Simulation summary

With MACE-MPA-0 (machine-learned potential), we obtain for PdPb2 in I4/mcm a volume of the unit cell of 291.8 Å³, a number of formula units Z of 4 and a volume per atom of 24.32 Å³.
With PET-OMat-S (machine-learned potential), we obtain for Cu1 Ga4 Ir1 in I422, tetragonal a cell volume (12 atoms) of 191.3 Å³.
With MACE-MPA-0 (machine-learned potential), we obtain for Ge3 Pt8 Si1 Zn4 in Cm, monoclinic a unit cell volume of 530.2 Å³, a number of formula units Z of 2 and a volume per atom of 16.57 Å³.
With HSE06, we obtain for rutile VO₂ a unit cell volume of 58.32 Å³ and a number of formula units Z of 2.
Calculations on CuAu-I-type MnPt with PET-OMat-S (machine-learned potential) (remark: not the ground state) yield a unit-cell volume of 29.97 Å³ and a number of formula units Z of 1.
Calculations on HfRh4Zn2Ge in P4/mmm with r2SCAN yield a cell volume (8 atoms) of 113.8 Å³.
Calculations on As2 Cu1 Ho1 in P4/nmm, tetragonal with PBEsol yield a cell volume V of 143.2 Å³ and a number of formula units Z of 2.
With r2SCAN, we obtain for Nb1 Ni2 P2 Sc1 in P2₁/m, monoclinic a cell volume V (12 atoms) of 159.6 Å³.
Calculations on Al5 Cu3 Pt2 in P4/mmm, tetragonal with PBEsol yield a cell volume V of 135.8 Å³ and a number of atoms in the cell of 10.
Calculations on AgSnSb in F-43m with HISS+SOC yield a unit cell volume (12 atoms) of 314.7 Å³.
With r2SCAN, we obtain for In3 Pt2 Sc3 in Cmcm, orthorhombic a cell volume (32 atoms) of 668.8 Å³.
With PET-MAD-S 1.6 (machine-learned potential), we obtain for Ba1 F1 P1 Ru1 in P4/nmm, tetragonal a cell volume of 156.5 Å³ and a number of atoms in the cell of 8.
With HSE06, we obtain for As2 Ca1 Mg2 in P-3m1, trigonal a cell volume V (Z = 1) of 117.0 Å³.
With r2SCAN+rVV10, we obtain for Hf2 N1 Tl2 in P-3m1, trigonal a unit cell volume (5 atoms) of 93.50 Å³.
With r2SCAN, we obtain for B2 La1 N1 Ni2 in I4/mmm, tetragonal a unit cell volume (Z = 2) of 136.0 Å³.
Calculations on Se1 Te1 Zn2 in I-42m, tetragonal with PBEsol yield a unit-cell volume of 802.3 Å³ and a number of formula units Z of 8.
With vdW-DF-cx, we obtain for Bi1 Cs1 O4 Rb2 in I-42m, tetragonal a unit cell volume (16 atoms) of 398.2 Å³ and a volume per atom of 24.89 Å³.
Calculations on As1 Ca1 Mg2 P1 in P3m1, trigonal with PBEsol yield a cell volume V of 110.0 Å³ and a number of formula units Z of 1.
With r2SCAN, we obtain for Ba1 Ga2 Se4 in I422, tetragonal a cell volume V of 409.6 Å³ and a number of formula units Z of 2.
Calculations on Hg3SeS2 in Fdd2 with r2SCAN+rVV10 yield a unit cell volume of 2561 Å³ and a number of atoms in the cell of 96.
With r2SCAN, we obtain for H1 Pt1 Rb1 in Cmcm, orthorhombic a cell volume V (12 atoms) of 287.4 Å³.
With r2SCAN, we obtain for Co3Ir in P21/m a unit cell volume (Z = 2) of 94.88 Å³.
With LDA+U, we obtain for cubic perovskite MgTiO₃ a unit cell volume of 54.03 Å³, a number of formula units Z of 1 and a volume per atom of 10.81 Å³.
Calculations on ordered Sc₀.₂₅Ga₀.₂₅Al₀.₅N in R3m, rhombohedral with LDA yield a cell volume V (hexagonal axes) of 272.8 Å³, a number of atoms in the cell of 24 and a volume per atom of 11.37 Å³.
With HSEsol, we obtain for Ba2 O6 Ru1 Sc1 in Fm-3m, cubic (remark: not the ground state) a unit cell volume of 520.0 Å³, a number of atoms in the cell of 40 and a volume per atom of 13.00 Å³.
Calculations on PbCaTi2O6 in I-42m with TPSS yield a unit-cell volume (20 atoms) of 236.3 Å³ and a volume per atom of 11.81 Å³.
Calculations on orthorhombic LaTiO₃ in Pnma, orthorhombic with r2SCAN+U yield a unit cell volume (20 atoms) of 252.2 Å³.
With r2SCAN, we obtain for Ti3InC2 in P63/mmc a unit cell volume of 160.7 Å³ and a number of formula units Z of 2.
With SevenNet-l3i5 (machine-learned potential), we obtain for NiV2Se4 in C2/m a conventional cell volume (14 atoms) of 242.7 Å³.
Calculations on chalcopyrite CuGaSe₂ with PBE yield a unit-cell volume (Z = 4) of 365.2 Å³.
Calculations on Ag4 In1 Y1 in F-43m, cubic with r2SCAN yield a unit cell volume (24 atoms) of 479.8 Å³.
Calculations on Cr1 Pb1 Rh2 in I4/mmm, tetragonal with revTPSS yield a unit cell volume of 124.6 Å³ and a number of atoms in the cell of 8.